Simulation summary

r²SCAN+rVV10 gives the Ga5AlSb5As(010) surface [Pmm2] a surface energy γ of 0.7 J/m².
r²SCAN gives ScZrAsTe3 [Pmmm] a K0 of 61 GPa.
rev-vdW-DF2 gives a sheet of SrPbZn2O2S2 [P3m1] (2 layers) (remark: doubtful) a work function of 7.2 eV.
HSE predicts that the complex formed by an Al dopant on a B site and a N-on-B antisite defect in hexagonal boron nitride has a metastable (0/-) thermodynamic transition level above the valence band edge of 5.13 eV and a metastable (0/-) thermodynamic transition level below the conduction band edge of 0.43 eV.